First-principles data

- (210)-oriented tetragonal Fe₅Co surface (P4/mmm, No. 123): DFT-r2SCAN surface energy γ 2.72 J m-2
- Mg4SiS6 (Cc), (001) surface: DFT-r2SCAN surface energy γ 0.58 J m-2
- (010)-oriented orthorhombic SrZnGa₂ surface (Cmcm, No. 63), 10.6 Å film: DFT-r2SCAN surface energy γ 0.65 J m-2
- (01-18)-oriented rhombohedral Bi₂TeS₂ surface (R3m, No. 160): r²SCAN+D4 surface energy γ 0.37 J m-2
- (10-12)-oriented hexagonal Sc₅Ge₃ surface (P6₃/mcm, No. 193): DFT-r2SCAN surface energy γ 1.36 J m-2
- (0001)-oriented trigonal InSnSb surface (P3m1, No. 156): r²SCAN+rVV10 surface energy γ 0.60 J m-2
- (10-2)-oriented triclinic LiLa₃HfTiO₉ surface (P-1, No. 2): DFT-r2SCAN (remark: perhaps lowered by a distortion) surface energy γ 1.27 J m-2
- (110)-oriented cubic K₂PtBr₆ surface, terminated by 2 Br, with K₂PtBr₂ beneath: r²SCAN+rVV10 surface energy γ 0.21 J m-2
- SrV4O10 (P-1), (010) surface, ending in VO2 over O: r²SCAN+U surface energy γ 0.86 J m-2
- CaPtGa4 (Cmcm), (021) surface: r²SCAN+rVV10 surface energy γ 1.22 J m-2
- Mo4Co2C (Fd-3m), (100) surface: DFT-r2SCAN surface energy γ 3.32 J m-2
- (010)-oriented orthorhombic ZrMnAl surface (Imma, No. 74): DFT-r2SCAN surface energy γ 1.88 J m-2
- (10-10)-oriented epsilon-Fe₂N surface (P-31m, No. 162), terminated by half a layer of Fe₂N, with Fe₂N and Fe₂N beneath: DFT-r2SCAN surface energy γ 1.50 J m-2
- (001)-oriented tetragonal WMoB surface (P4/mbm, No. 127): DFT-r2SCAN surface energy γ 3.04 J m-2
- (001)-oriented tetragonal CuIn₂PSe₂ surface (I-4m2, No. 119), terminated by half a layer of Cu, with Se beneath: r²SCAN+rVV10 surface energy γ 0.38 J m-2
- (001)-oriented tetragonal La₃Ge surface (P4₂/n, No. 86): DFT-PBEsol surface energy γ 0.91 J m-2
- (10-11)-oriented trigonal BaSb₂O₆ surface (P-31m, No. 162), terminated by 2 O, with Sb beneath: DFT-r2SCAN surface energy γ 0.87 J m-2
- Pt (Fm-3m), (211) surface: DFT-r2SCAN surface energy γ 1.87 J m-2 [measured: Pt (Fm-3m): mean surface energy = 2.28 J/m² (polycrystal)]
- (100)-oriented cubic CuTeSe surface (P2₁3, No. 198): r²SCAN+rVV10 surface energy γ 0.38 J m-2
- (01-12)-oriented rhombohedral La₂MgNiO₆ surface (R-3, No. 148), no spin: r²SCAN+U (remark: may be polar) surface energy γ 1.84 J m-2
- (11-20)-oriented trigonal LiLuMg₁₂Se₁₃S surface (P3m1, No. 156): r²SCAN+rVV10 surface energy γ 0.95 J m-2
- (110)-oriented tetragonal Tl₂MgSnS₄ surface (I-42m, No. 121): DFT-r2SCAN surface energy γ 0.14 J m-2
- (010)-oriented monoclinic Sc₁₁GaAl₁₂N₂₄ surface (Pm, No. 6): DFT-r2SCAN surface energy γ 1.81 J m-2
- (100)-oriented cubic Sc₆Os₇Al₁₆ surface (Fm-3m, No. 225): DFT-r2SCAN surface energy γ 1.95 J m-2